Simulation summary

Within r²SCAN, NaZnHP2O7 (space group P-1) (remark: without LO-TO splitting) is found to have a highest-frequency Γ mode without LO–TO splitting of 2194 cm-1. Rb2ZnCl4 (space group I4/mmm) was studied in r²SCAN (remark: without LO-TO splitting), where its highest-frequency Γ mode without LO–TO splitting equals 220 cm-1. Within vdW-DF2, B19 WIr (remark: without LO-TO splitting) is found to have a highest-frequency Γ mode without LO–TO splitting of 164 cm-1. tetragonal PtNi5Sn2 (space group I4/mmm) was studied in SevenNet-l3i5 (machine-learned potential) (remark: without LO-TO splitting), where its highest-frequency Γ mode without LO–TO splitting equals 248 cm-1. Within r²SCAN, tetragonal Cs2SeI4 (space group I4/mmm) ((001) plane strained biaxially by +1.5%) (remark: without LO-TO splitting) is found to have a highest-frequency Γ mode without LO–TO splitting of 136 cm-1. Within HSE06, Cr3Si-type V3As (remark: without LO-TO splitting) is found to have a highest-frequency Γ mode without LO–TO splitting of 302 cm-1. Within r²SCAN, orthorhombic Ta2O5 (space group Pmmn) (under uniaxial strain of +3% in the [010] direction) (remark: without LO-TO splitting) is found to have a highest-frequency Γ mode without LO–TO splitting of 959 cm-1. Within HSE03, tetragonal Ni5SiAs (space group P4/mmm) (remark: without LO-TO splitting) is found to have a highest-frequency Γ mode without LO–TO splitting of 323 cm-1.